DFT results

r²SCAN+D3(BJ)-ATM run on Hf2Zr2Se3S2Te3 (space group Pm, #6) finished: unit cell volume = 330.4 Å³, number of atoms in the cell = 12
r²SCAN run on In3AlTe4 (space group Cmcm) finished: unit cell volume = 1062 Å³, number of formula units Z = 4, volume per atom = 33.20 Å³
r²SCAN+rVV10 run on Rb2CoCl4F2 (space group I4/mmm) finished: unit cell volume = 418.7 Å³, number of formula units Z = 2
SevenNet-0 (machine-learned potential) run on HfZrMoW3 (space group R3m, #160) finished: unit cell volume (hexagonal axes) = 334.5 Å³, number of atoms in the cell = 18
MACE-MPA-0 (machine-learned potential) run on dhcp aluminum (space group P6_3/mmc, #194) finished: unit cell volume = 65.85 Å³, number of atoms in the cell = 4
GGA-PBEsol run on Os3IrB4 (space group Fmm2, #42) finished: unit cell volume = 329.3 Å³, number of formula units Z = 4, volume per atom = 10.29 Å³
r²SCAN run on La2AlRhO6 (space group R-3) finished: unit cell volume (hexagonal axes, 30 atoms) = 349.8 Å³
DFT-LDA run on rocksalt barium sulfide (space group Fm-3m, #225) finished: unit cell volume = 249.5 Å³, number of atoms in the cell = 8
r²SCAN run on Cs2NdYTe4 (space group P2/m, #10) finished: unit cell volume = 327.8 Å³, number of formula units Z = 1
r²SCAN run on LiCaGe (space group Pnma, #62) finished: unit cell volume = 257.9 Å³, number of atoms in the cell = 12
HSE run on Ba2V2Te2O11 (space group P21/m) finished: unit cell volume = 564.4 Å³, number of formula units Z = 2
PET-MAD-S 1.6 (machine-learned potential) run on Al4NP2As (space group Pm, #6) finished: unit cell volume = 144.5 Å³, number of atoms in the cell = 8
GGA-PBEsol run on TiCr3 (space group Immm, #71) finished: unit cell volume = 97.22 Å³, number of atoms in the cell = 8, volume per atom = 12.15 Å³
MACE-MPA-0 (machine-learned potential) run on CaZrP2O8 (space group C2/m, #12) finished: unit cell volume (24 atoms) = 332.3 Å³
r²SCAN run on Y2O2ICl (space group R3m, #160) finished: unit cell volume (hexagonal axes) = 398.9 Å³, number of atoms in the cell = 18, volume per atom = 22.16 Å³
MACE-MPA-0 (machine-learned potential) run on CaCdO2 (space group P3_121, #152) finished: unit cell volume = 203.1 Å³, number of atoms in the cell = 12
r²SCAN+rVV10+SOC run on Y3ZnAl2 (space group P4/mmm) finished: unit cell volume = 137.6 Å³, number of formula units Z = 1, volume per atom = 22.94 Å³
r²SCAN+rVV10 run on Ti3TaS2 (space group P4mm, #99) finished: unit cell volume = 97.62 Å³, number of formula units Z = 1
rigid-ion Morse (force field) run on SrCaTi2O6 (space group I-42m, #121) finished: unit cell volume (20 atoms) = 234.1 Å³, volume per atom = 11.70 Å³
PET-OMAD-S (machine-learned potential) run on Li5Cu (space group P4/mmm, #123) finished: unit cell volume (Z = 1) = 102.0 Å³, volume per atom = 17.00 Å³
BEEF-vdW run on Sc3Ag2In (space group P4/mmm) finished: unit cell volume = 128.6 Å³, number of formula units Z = 1, volume per atom = 21.43 Å³
r²SCAN+D3(BJ)-ATM run on Ba2RuInO6 (space group Fm-3m, #225) (remark: not the ground state) finished: unit cell volume (40 atoms) = 551.2 Å³, volume per atom = 13.78 Å³
TM run on Ta3AlC2 (space group P6_3/mmc, #194) finished: unit cell volume (Z = 2) = 157.3 Å³
r²SCAN run on SrPt2InSi (space group P4/nmm, #129) finished: unit cell volume = 204.6 Å³, number of atoms in the cell = 10
SCAN run on CoN (space group F-43m) finished: unit cell volume (8 atoms) = 74.88 Å³
r²SCAN run on dicalcium hexaborate (space group P4bm, #100) finished: unit cell volume (Z = 2) = 330.2 Å³, volume per atom = 8.690 Å³
GGA-PBEsol run on CdZn4SeTe4 (space group Cm, #8) (remark: doubtful: it relaxed to a cell whose proportions differ from the given one's by over 8%) finished: unit cell volume = 559.9 Å³, number of atoms in the cell = 20, volume per atom = 28.00 Å³
r²SCAN run on NbCoC2 (space group P4/mmm) finished: unit cell volume (Z = 1) = 39.86 Å³
WC run on cubic perovskite lanthanum aluminate finished: unit cell volume = 54.03 Å³, number of formula units Z = 1, volume per atom = 10.81 Å³
r²SCAN run on MoSn3S8 (space group R-3m, #166) finished: unit cell volume (hexagonal axes) = 837.2 Å³, number of atoms in the cell = 36
PET-OMat-S (machine-learned potential) run on TiWMoNi (space group F-43m) finished: unit cell volume (Z = 4) = 235.5 Å³
PBEsol+D3(BJ) run on Mg3O2Se (space group Immm, #71) finished: unit cell volume = 152.5 Å³, number of formula units Z = 2, volume per atom = 12.71 Å³